Formula; Space group; Case; Functional; Remark; Result
K₄GeSe₄; P4̄3n, cubic; vacant Ge site, site 6c at 0.25 0.5 0; r2SCAN+rVV10 with HSE06 band edges; further charges may be stable; "zero phonon line (electron capture at charge +1) 1.93 eV; relaxation energy (electron capture at charge +1) 0.68 eV; mean phonon energy (electron capture at charge +1) 19 meV; lower bound on the Huang Rhys factor (electron capture at charge +1) 36.4; classical barrier to nonradiative capture (electron capture at charge +1) 0.58 eV; emission peak if radiative (electron capture at charge +1) 1.25 eV"
AlGaSc; Immm, orthorhombic; -; r2SCAN meta-GGA; -; "wavelength (dip in reflectance) 520 nm; reflectance (dip in reflectance) 47 %"
Co₃Rb₈O₈; C2/m, monoclinic; -; r2SCAN+U; -; "energy above hull 6 meV/atom; density 3.67 g/cm³"
RhAgS₂; R3̄m, rhombohedral; -; r2SCAN + spin-orbit coupling; The undoped crystal's own electrons and holes change the coefficient by 10 μV/K or more up to 10¹⁸ per cm³ at 600 K and up to 10¹⁹ at 900 K, and the second set's often at heavier doping and lower temperature too. Those values, of which some even have their sign reversed, hang on the gap, and on giving electrons and holes the same relaxation time. r2SCAN usually makes a gap too narrow. HSE06 gives these bands a gap of 1.64 eV; "undoped Seebeck coefficient (600 K) -526 μV/K; undoped Seebeck coefficient (900 K) -372 μV/K"